| compound | space group | method | result |
|---|---|---|---|
| Mg₂MoPd₉ | P4/mmm, no. 123 | DFT-r2SCAN | minimum Mo–Pd interatomic distance 2.72 Å; Pd–Pd nearest-neighbor distance 2.72 Å; minimum Mg–Pd interatomic distance 2.75 Å |
| rubidium germanium triiodide | Pna2₁, no. 33 | r²SCAN+rVV10 | minimum Ge–I interatomic distance 2.76 Å; minimum Rb–I interatomic distance 3.70 Å |
| C16H14INO | P21 | r²SCAN+rVV10 | minimum H–O interatomic distance 0.99 Å; minimum C–H interatomic distance 1.08 Å; C–C nearest-neighbor distance 1.21 Å; minimum C–N interatomic distance 1.33 Å; minimum C–O interatomic distance 1.41 Å; minimum C–I interatomic distance 2.10 Å |
| Hf6MnZn5 | Immm | DFT-r2SCAN | minimum Hf–Mn interatomic distance 2.74 Å; minimum Hf–Zn interatomic distance 2.79 Å |
| AgMg₃S₄ | Pm3̄m, no. 221 | DFT-r2SCAN | minimum Ag–S interatomic distance 2.61 Å; minimum Mg–S interatomic distance 2.61 Å |
| C11H17ClO2 | P-1 | r²SCAN+rVV10 | minimum H–O interatomic distance 0.97 Å; minimum C–H interatomic distance 1.08 Å; C–C nearest-neighbor distance 1.33 Å; minimum C–Cl interatomic distance 1.76 Å |
| FrHgI₃ | C2/m, no. 12 | r²SCAN+rVV10 | minimum Hg–I interatomic distance 2.75 Å; minimum Fr–I interatomic distance 3.94 Å |
| TlSn2VCl8 | P-1 | r²SCAN+U+rVV10 | minimum V–Cl interatomic distance 2.35 Å; minimum Sn–Cl interatomic distance 2.61 Å; minimum Tl–Cl interatomic distance 3.14 Å |
| Ag₁₂InZn₃ | P4/mmm, no. 123 | DFT-r2SCAN | Ag–Ag nearest-neighbor distance 2.84 Å; minimum Ag–Zn interatomic distance 2.84 Å; minimum Ag–In interatomic distance 2.90 Å |
| AlMg₅Pd | P4/mmm, no. 123 | DFT-r2SCAN | minimum Mg–Pd interatomic distance 2.70 Å; Mg–Mg nearest-neighbor distance 2.97 Å; minimum Mg–Al interatomic distance 3.03 Å |
| Ga₄Sc₃ | Immm, no. 71 | DFT-r2SCAN | Ga–Ga nearest-neighbor distance 2.44 Å; minimum Sc–Ga interatomic distance 2.84 Å |
| F₆MgMnNa₂ | P2₁/c, no. 14 | r²SCAN+U | minimum Mg–F interatomic distance 1.98 Å; minimum Mn–F interatomic distance 2.10 Å; minimum Na–F interatomic distance 2.27 Å |
| AuRuZn₂ | P4/mmm, no. 123 | DFT-r2SCAN | minimum Ru–Zn interatomic distance 2.59 Å; minimum Au–Zn interatomic distance 2.73 Å |
| YPt2B2 | C2/c | DFT-r2SCAN | B–B nearest-neighbor distance 1.83 Å; minimum Pt–B interatomic distance 2.12 Å; minimum Y–B interatomic distance 2.83 Å |
| LiS₈Tl₃U₃ | R3̄m, no. 166 | r²SCAN+rVV10 | minimum U–S interatomic distance 2.68 Å; minimum Li–S interatomic distance 2.77 Å; minimum Tl–S interatomic distance 3.17 Å |
| KFePdF6 | P312 | r²SCAN+U | minimum Fe–F interatomic distance 1.95 Å; minimum Pd–F interatomic distance 2.18 Å; minimum K–F interatomic distance 2.66 Å |
| Pt₂Se₃Sn | P3̄m1, no. 164 | DFT-r2SCAN | minimum Pt–Se interatomic distance 2.49 Å; minimum Pt–Sn interatomic distance 2.79 Å |
| Tl3Mg2SbS6 | C2/m | DFT-r2SCAN | minimum Sb–S interatomic distance 2.52 Å; minimum Mg–S interatomic distance 2.62 Å; minimum Tl–S interatomic distance 3.17 Å |
| K3Er3SnS8 | R-3m | r²SCAN+rVV10 | minimum Sn–S interatomic distance 2.61 Å; minimum Er–S interatomic distance 2.70 Å; minimum K–S interatomic distance 3.15 Å |
| Cs3AuF8 | P63mc | DFT-r2SCAN | minimum Au–F interatomic distance 1.92 Å; minimum Cs–F interatomic distance 2.69 Å |
| Hf3ZnN | C2/m | DFT-r2SCAN | minimum Hf–N interatomic distance 2.18 Å; Zn–Zn nearest-neighbor distance 2.55 Å |
| C₁₅Cr₅La₁₂ | P6̄2m, no. 189 | DFT-r2SCAN | C–C nearest-neighbor distance 1.34 Å; minimum Cr–C interatomic distance 1.81 Å; minimum La–C interatomic distance 2.57 Å |
| AsCl₂Hg₂ | C2/m, no. 12 | r²SCAN+rVV10 | As–As nearest-neighbor distance 2.40 Å; minimum Hg–Cl interatomic distance 2.41 Å; minimum Hg–As interatomic distance 2.49 Å |
| AsIn₃SSe₂ | Pmn2₁, no. 31 | r²SCAN+rVV10 | minimum In–S interatomic distance 2.50 Å; minimum In–Se interatomic distance 2.52 Å; minimum In–As interatomic distance 2.59 Å |
| Bi₆La₃Mg₂ | C2/m, no. 12 | r²SCAN+rVV10 | minimum Mg–Bi interatomic distance 2.87 Å; Bi–Bi nearest-neighbor distance 3.21 Å; minimum La–Bi interatomic distance 3.36 Å |